{"formula": "CuNiVO₄", "sg": "Cmcm", "xc": "r2SCAN+rVV10", "volume of the conventional unit cell (Z = 4) [Å³]": 293.7}
{"formula": "SrMgGe2O6", "sg": "C2/c", "xc": "r²SCAN", "volume of the unit cell [Å³]": 580.4, "number of atoms in the cell": 40}
{"formula": "Cu₃AuMg₆", "sg": "Amm2", "xc": "r²SCAN", "conventional cell volume [Å³]": 340.1, "number of atoms in the cell": 20, "volume per atom [Å³]": 17.01}
{"formula": "KCuZrTe3", "sg": "Cmcm", "xc": "PBE", "cell volume [Å³]": 728.6, "number of formula units Z": 4, "volume per atom [Å³]": 30.36}